Calculated properties

Task: estimate the r²SCAN result for ZnH2C4O4 (space group #15).
Answer: bandgap pressure coefficient α_P -89.8 meV/GPa, theoretical change in band gap per unit volumetric strain 0.64 eV, theoretical direct band gap deformation potential ∂E_g,dir/∂ln V 0.64 eV and bulk modulus 7.2 GPa

Task: estimate the HSE06 with spin-orbit coupling where it matters, over all directions result for ordered ZnSnAs0.5P1.5 (space group #5).
Answer: electron band mass 0.10 m_e

Task: estimate the r²SCAN + SOC result for TaTl3Se3S (space group #160).
Answer: magnitude of the valence-band spin splitting 21 meV, α (VB spin splitting) 0.44 eV Å, spin-splitting energy ΔE (CB) 25 meV and spin-splitting parameter α of the conduction band 0.27 eV Å

Q: What does r²SCAN+rVV10 give for Sn2ZrO6 (space group #166)?
A: The magnetic moment per atom is 0.00 μB per atom.

Task: estimate the PBEsol, with HSE06's band energies result for ordered W0.5Mo0.5Te2 (space group #187) (carriers: holes).
Answer: full-matrix-element hole mobility along the axis where it is largest 1100 cm2/V·s, in-plane hole mobility (basal plane) 1100 cm2/V·s, c-axis hole mobility (tetragonal, trigonal or hexagonal crystal) 270 cm2/V·s, hole mobility weighted by the density-of-states effective mass to the power 3/2 380 cm2/V·s, momentum relaxation time τ_m for holes 240 fs and magnitude of the Seebeck coefficient at a hole concentration of 10¹⁸ cm⁻³ in that model 380 μV K⁻¹

Task: estimate the r²SCAN+rVV10 result for the (001) surface of MnBaSb2 (space group #139) (outermost layer half a layer of Sb, subsurface Ba).
Answer: mean tensile surface stress (τ_11 + τ_22)/2 0.1 N/m

Task: estimate the r²SCAN with HSE06 band edges result for a Cd vacancy defect in cadmium germanium phosphide chalcopyrite (defect formation energy minimized over growth conditions).
Answer: midgap formation energy 1.51 eV

Task: estimate the r²SCAN result for Ag2PSe4 (space group #63).
Answer: interband ε_2 at 3 eV 6.7 and interband ε_2 at 5 eV 5.7

Q: What does r²SCAN give for Au3MgSr2Ge4 (space group #115)?
A: The bulk modulus is 73 GPa.

Q: What does r²SCAN give for LaGa3B4O12 (space group #155) (at T = 300 K)?
A: The phonon thermal conductivity along the a axis is 5.3 W/(m K), the phonon thermal conductivity along b is 5.3 W/(m K) and the κ_ph ∥ c is 5.6 W/(m K).

Q: What does r²SCAN+rVV10 give for Cu4Zn3Ga2 (space group P4/mmm)?
A: The average volume per atom is 13.2 A^3/atom.

Task: estimate the r²SCAN with HSE06 band edges result for an O vacancy defect in GaInBa2O5 (space group #74) (8g site at (0.25, 0.01, 0.25), under growth conditions most favorable to the defect) (remark: further charges may be stable).
Answer: midgap formation energy 0.11 eV

Task: estimate the r²SCAN result for SnZn3Rh4 (space group #123).
Answer: occupation n_5p per Sn atom 2.8 and normalized first moment of the occupied Sn 5p projected density of states about E_F -4.39 eV

Q: What does r²SCAN+rVV10 give for amorphous Zn51Sn49 oxide (remark: a learned potential made the glass)?
A: The phonon heat capacity C_v(500 K) in the harmonic approximation is 0.486 J/(g K) and the phonon heat capacity C_v(600 K) in the harmonic approximation is 0.501 J/(g K).

Q: What does HSE give for ordered CuGa0.5Al0.5 (space group #12)?
A: The lowest zone-center optical phonon frequency (negative if imaginary) is 98.04 cm⁻¹.

Q: What does r²SCAN+rVV10 give for Cs3B3Se10 (space group #2)?
A: The shortest B–Se bond length is 2.04 Å and the shortest Cs–Se bond length is 3.58 Å.

Task: estimate the r²SCAN+U result for CuCoP2O8 (space group #11).
Answer: occupation n_3d per Cu atom 9.1, occupied Cu 3d band centre relative to the VBM -3.91 eV, occupation n_3d per Co atom 6.8, occupied Co 3d band centre relative to the VBM -4.66 eV, occupation n_3p per P atom 1.0 and occupied P 3p band centre relative to the VBM -5.13 eV

Task: estimate the r²SCAN shifted to the HSE06 gap result for Na3Ce2YS6 (space group C2/m).
Answer: refractive index at 589 nm normal to the ab plane 2.04, real part of the refractive index for E ∥ a at 589 nm 2.17 and index of refraction for b-polarized light (589 nm) 2.17

Task: estimate the r²SCAN+rVV10 result for AuAgI2Cl2 (space group #15).
Answer: Cl-site V_zz 24.8 ×10²¹ V/m², electric field gradient asymmetry η at the chlorine nucleus 0.35, size of the Cl NMR quadrupolar coupling C_Q 48.9 MHz and highest pure quadrupole resonance frequency of chlorine 25.0 MHz

Q: What does PBEsol+SOC give for the (110) surface of TiCo2Al3 (space group P4/mmm) (4.0 Å film) (remark: doubtful: it includes the strain energy of another functional's geometry)?
A: The surface energy γ is 2.24 J m-2.

Task: estimate the r²SCAN result for ZrTa2Ga4 (space group I4/mmm).
Answer: Zr 4d projected DOS at the Fermi level (states/eV per Zr atom) 0.42, Ta 5d projected DOS at the Fermi level (states/eV per Ta atom) 0.33, Ga 4s projected DOS at the Fermi level (states/eV per Ga atom) 0.020 and Ga 4p projected DOS at the Fermi level (states/eV per Ga atom) 0.053

Task: estimate the GGA-PBEsol result for tetragonal potassium azide.
Answer: electronic part of the relative permittivity (ε_el) 2.60
When it is measured, the electronic permittivity is 2.3.

Task: estimate the RPBE result for the (11-20) surface of Mg2Y2Si2Te (space group #160).
Answer: RPBE-calculated nitrogen adsorption energy ΔE_N* -0.77 eV

Q: What does HSE give for Be4NaAs3 (space group #123)?
A: The density is 3.617 g/cm³, the nearest-neighbor distance averaged over all atoms is 2.389 Å, the lattice parameter a is 3.711 Å, the lattice parameter c is 9.460 Å and the mean Na-site bond distance (CN = 20) is 3.561 Å.